- monoclinic Zr3HfMg2N6 (C2/m), wavelength: 555, thickness: 200: GGA-PBEsol color coordinate a* 0.00, CIELAB b* -27, CIE 1976 a,b chroma 27, fraction of incident solar radiation absorbed by a flat surface 52 %, daylight transmittance at a film thickness of 200 nm 13 %, spectral bandwidth of optical hyperbolicity 0.00 eV